DFT results

SrTiH4 in R-3m; vdW-DF3-opt2; cell volume V (hexagonal axes, Z = 3) 189.3 Å³
lorándite TlAsS$_2$; revTPSS; volume of the conventional unit cell 835.5 Å³; number of atoms in the cell 32
B2CSe in P3m1; rev-vdW-DF2; unit cell volume (Z = 1) 43.81 Å³
Al$_6$N$_2$P$_2$SbAs in P1; HSE06; volume of the unit cell (12 atoms) 213.8 Å³
Bi$_2$O$_3$ in R$\bar{3}$c; PBEsol; volume of the conventional unit cell (hexagonal axes) 476.3 Å³; number of atoms in the cell 30; volume per atom 15.88 Å³
CrAlF6 in R-3; SevenNet-0 (machine-learned potential); unit cell volume (hexagonal axes) 295.4 Å³; number of atoms in the cell 24
Zr$_2$Te in P6$_3$/mmc; r2SCAN; unit cell volume 147.4 Å³; number of formula units Z 2
Al$_2$Ga in P$\bar{3}$m1; WC; conventional cell volume (Z = 1) 49.87 Å³
InBi$_3$S$_6$ in R3m; r2SCAN+rVV10; volume of the unit cell (hexagonal axes, Z = 3) 756.0 Å³; volume per atom 25.20 Å³
La23AuAl72 in P-6m2; r2SCAN; cell volume 2133 Å³; number of formula units Z 1
RbSc(SeO3)2 in P63mc; r2SCAN; unit cell volume 335.4 Å³; number of formula units Z 2; volume per atom 16.77 Å³
Hg$_2$SSe in P3m1; PBEsol; unit cell volume (4 atoms) 109.0 Å³; volume per atom 27.25 Å³
PtHfGe in P6$_3$mc; PET-MAD-S 1.6 (machine-learned potential); unit cell volume 106.0 Å³; number of formula units Z 2
15R-SiC in R3m; PET-MAD-S 1.6 (machine-learned potential); unit cell volume (hexagonal axes) 310.6 Å³; number of formula units Z 15
ZnHgS$_2$ in I$\bar{4}$2d; r2SCAN; unit cell volume (16 atoms) 360.0 Å³
Ir3Zn5 in Cmmm; r2SCAN; conventional cell volume (Z = 2) 218.6 Å³
Ga16W2O24Se3S in Pm; HSE06+D3; cell volume V (46 atoms) 531.3 Å³
CoAsP in P21/c; r2SCAN; volume of the conventional unit cell (Z = 4) 169.2 Å³
gray tin (Sn); SCAN; cell volume 280.0 Å³; number of atoms in the cell 8
In$_3$Zn$_{11}$ in Immm; r2SCAN; volume of the conventional unit cell (Z = 2) 486.4 Å³
InGaAsSb in R3m; LDA; cell volume (hexagonal axes) 332.4 Å³; number of formula units Z 3
potassium hexafluorotitanate (K2TiF6) in P-3m1, trigonal; r2SCAN; unit cell volume 129.6 Å³; number of atoms in the cell 9
As4SeS in P-3m1; r2SCAN+rVV10; unit cell volume (12 atoms) 258.5 Å³
CrMn$_2$GeSe$_6$ in R3; r2SCAN; cell volume (hexagonal axes) 637.5 Å³; number of formula units Z 3